DFT results

1. TiVS2 (Pmma): r2SCAN density of electronic states at εF 0.36 per eV per atom
2. NaCl-type lutetium monosulfide: r2SCAN density of electronic states at εF 0.41 per eV per atom
3. CuAu2GeTe4 (I-4): r2SCAN+rVV10 density of electronic states at εF 0.45 per eV per atom
4. AlFeHfNi (F-43m, no. 216): r2SCAN density of electronic states at εF 0.42 per eV per atom